Computed values

According to Meep, on r2SCAN, Y2Pd3Sn5 (Cmc21) has a WGP extinction ratio at λ = 193 nm of 16.0 dB and a wire-grid pass-axis transmission (193 nm) of 29 %.